First-principles data

| compound | space group | functional | result |
|---|---|---|---|
| V-Rh-Ga compound V6RhGa | Pm-3, no. 200 | PET-OMat-S (machine-learned potential) | cell volume (Z = 1) 109.2 Å³; volume per atom 13.65 Å³ |
| barium indium selenide Ba2In2Se5 | Pbca, no. 61 | DFT (PBEsol) | cell volume (Z = 8) 2166 Å³ |
| LiSm2YTe5 | Cmc21 | r2SCAN+rVV10 | cell volume 1120 Å³; number of formula units Z 4 |
| Sr3LaMn2W2O12 | P21 | r2SCAN+U | cell volume 523.6 Å³; number of formula units Z 2 |